DFT results

Sn3Au2 (R-3c), (10-11) facet, 8.8 Å thin film; r2SCAN meta-GGA; near-Fermi-level density of states (DOS, window half-width ≈ 0.2 eV) 0.384 states/eV per atom
Gd2GeCl2 (P-3m1); r2SCAN+rVV10; abs(CQ) for Ge 5.07 MHz; highest-frequency Ge NQR line 0.843 MHz; Vzz(Cl) -1.98 ×10²¹ V/m²; electric field gradient asymmetry η at the chlorine nucleus 0.02; abs(CQ) for Cl 3.92 MHz; highest-frequency Cl NQR line 1.96 MHz